Computed values

Q: What does BEEF-vdW give for monoclinic Cu8Nb3V (C2/m)?
A: The conventional cell volume (Z = 2) is 332.7 Å³.

Q: What does HSE06 give for monoclinic Co2FeNi6 (C2/m)?
A: The volume of the conventional unit cell is 203.3 Å³ and the number of formula units Z is 2.

Task: estimate the PBE result for diopside (CaMgSi2O6) (C2/c).
Answer: unit-cell volume 456.0 Å³, number of formula units Z 4 and volume per atom 11.40 Å³

Task: estimate the r2SCAN result for tetragonal Li2Na5Te2 (P4/nmm).
Answer: cell volume V 538.9 Å³ and number of atoms in the cell 18

Q: What does r2SCAN give for Co2FeAl (Fm-3m)?
A: The unit cell volume (16 atoms) is 180.6 Å³.

Task: estimate the r2SCAN result for monoclinic HKO2Se (P21/m).
Answer: conventional cell volume (10 atoms) 172.1 Å³

Q: What does MACE-MPA-0 (machine-learned potential) give for trigonal Ag2CaGa2Sr (P-3m1)?
A: The unit-cell volume is 147.6 Å³ and the number of formula units Z is 1.

Task: estimate the r2SCAN result for NbVRuC (P-3m1).
Answer: volume of the unit cell 100.8 Å³ and number of atoms in the cell 8